Calculations on Ca4 Cu1 Pd1 Zn2 (space group P$\bar{6}$m2, hexagonal) with rVV10 yield a density of 3.415 g/cm³, a mean distance to the nearest neighbour of 2.823 Å, a lattice constant a of 4.382 Å, a lattice constant c of 13.48 Å and a mean distance from the Ca site to its 6 nearest neighbours of 3.116 Å.
Calculations on Ge1 Mn1 Sc1 (space group P$\bar{6}$2m, hexagonal) with DFT-r2SCAN yield a highest phonon frequency of 280 cm-1, a mean phonon frequency of 182 cm-1, a Debye temperature of the mean phonon frequency of 349 K, a widest phonon gap of 0 cm-1, a zero point energy of 33.8 meV/atom and an isochoric specific heat at 298 K of 0.405 J/(g K).
With HSE12, we obtain for PdNiCuAl (space group I-4m2) a computed band gap of 0.00 eV.
Calculations on Ce1 O8 Pb1 V2 (space group I$\bar{4}$m2, tetragonal) with DFT-r2SCAN yield a mean Bader basin volume (Pb) of 18.4 Å³, a mean Bader basin volume (Ce) of 15.6 Å³, a mean Bader basin volume (V) of 7.6 Å³ and a mean Bader basin volume (O) of 15.7 Å³.
Calculations on Si16S31 (space group P1) with DFT-HSE06 yield a computed band gap of 3.14 eV.
With DFT-r2SCAN, we obtain for ZrCo2Ga3 (space group P6/mmm) an absorption of a small sphere in water (400 to 700 nm) of 14 μm²/μm³ and an absorption of a small sphere in water (700 to 1350 nm) of 4.9 μm²/μm³.
Calculations on Al4 Fe5 W1 (space group P4/mmm, tetragonal) with EAM (force field) yield an elastic constant C44 of 64.87 GPa, a Poisson's ratio (Hill average) of 0.293, a longitudinal speed of sound in a polycrystal of 4.360 km/s, a transverse speed of sound in a polycrystal of 2.359 km/s and an elastic Debye temperature of 328.4 K.
Calculations on Bi3 O16 V4 Y1 (space group C222, orthorhombic) with DFT-HSE06 yield an electronic permittivity of 4.71, a refractive index of 2.17, a birefringence of 0.272, a reflectance below the gap of 0.136 and an electronic polarisability of 44.5 Å³ per formula unit.
Calculations on Ca1 Ga1 La1 (space group Cmcm, orthorhombic) with DFT-r2SCAN yield a reflectance (450 nm) of 54 %, a reflectance (550 nm) of 50 %, a reflectance (633 nm) of 52 % and a reflectance (650 nm) of 52 %.
With r2SCAN+U, we obtain for Ba2 Hf1 Mn1 O6 (space group Fm$\bar{3}$m, cubic) a mean on site force constant (Ba) of 137 N/m, a mean on site force constant (Mn) of 374 N/m, a mean on site force constant (Hf) of 332 N/m and a mean on site force constant (O) of 171 N/m.
Calculations on Al2 P4 Sr3 (space group C2/c, monoclinic) with DFT-HSE06 yield a computed least direct gap of 1.97 eV.
With DFT-r2SCAN, we obtain for Ta2O5 (space group C2/m) (at 300 K) a median free path (heat carriers) of 16 nm, a median speed (heat carriers) of 4.0 km/s and a median lifetime (heat carriers) of 4.3 ps.
With DFT-HSE06, we obtain for Al2 F9 Mo1 (space group P$\bar{3}$m1, trigonal) an electronic permittivity of 1.98, a refractive index of 1.41, a birefringence of 0.006, a reflectance below the gap of 0.029 and an electronic polarisability of 9.47 Å³ per formula unit.
With r2SCAN+U, we obtain for NaCrZr2F11 (space group C2/m) an electron density of states mass of 16 m_e, an effective density of conduction states at 300 K of 1.6e+21 per cm³, a distance to the next conduction band of its spin of 0.08 eV, a hole density of states mass of 29 m_e, an effective density of valence states at 300 K of 3.9e+21 per cm³ and a distance to the next valence band of its spin of 1.03 eV.
With vdW-DF, we obtain for As2 Cu1 Lu1(100) (space group P4/nmm, tetragonal) (9.5-Å-thick slab) a density of states within about 0.2 eV of the Fermi level of 0.338 states/eV per atom.
With r2SCAN+rVV10, we obtain for ordered Cs$_{0.5}$Rb$_{0.5}$BeBr$_{3}$ (space group C2/c, monoclinic) a formation energy of -1.49 eV per atom.
With DFT-r2SCAN, we obtain for tetragonal inverse spinel magnesium orthostannate a mean on site force constant (Mg) of 181 N/m, a mean on site force constant (Sn) of 462 N/m and a mean on site force constant (O) of 217 N/m.
With DFT-PBEsol, we obtain for Nb1 Ru2 Ti1(113) (space group P4/mmm, tetragonal) a surface energy of 2.79 J/m².
With DFT-r2SCAN, we obtain for Ac3 O10 Tc2 (space group C2/m, monoclinic) a sizes of spin moments (with spin-orbit coupling, Tc) of 0.21 μB.
With DFT-HSE06, we obtain for F6 In1 Mn1 V1 (space group C2, monoclinic) a sizes of the largest moments within atomic spheres (Mn) of 4.27 μB and a sizes of the largest moments within atomic spheres (V) of 1.54 μB.
Calculations on Hf2 O6 Pb1 (space group Pbcn, orthorhombic) with derived from HSE06, and from the study of self-trapping (r2SCAN, with the carrier's self-interaction removed), with any spin-orbit correction yield a computed band gap, with any spin-orbit shift, less the depth of the self-trapped electron's level of 2.21 eV.
Calculations on Cu2 Li1 Pd2 (space group I4/mmm, tetragonal) with DFT-r2SCAN yield a formation energy of -0.21 eV per atom.
With DFT-r2SCAN, we obtain for Ga5 Yb1 (space group I4/mmm, tetragonal) an electrons per atom (filled shells, Ga 4p) of 2.1 and a band centre from the Fermi level (filled shells, Ga 4p) of -3.95 eV.
With r2SCAN shifted to the HSE06 gap, we obtain for Ba4Zr3TiO12 (space group P4/mmm) an onset of direct absorption at 1 per μm of 3.53 eV, a computed onset above band gap of 0.20 eV, an onset of direct absorption at 10 per μm of 4.67 eV, a direct absorption at 589 nm of 0.00 per μm and an efficiency of an ideal solar cell 0.5 μm thick by direct absorption of 0.9 %.